First-principles data

compound & symmetry & method & calculated density [g/cm³] & mean nearest-neighbour distance [Å] & cell length a [Å] & mean interatomic distance between titanium and its 6 nearest neighbouring atoms [Å] & mean interatomic distance between zirconium and its 6 nearest neighbouring atoms [Å] \\
\hline
ZrTi3N4 & Pm-3m & DFT-PBEsol & 6.008 & 2.158 & 4.316 & 2.158 & 2.158 \\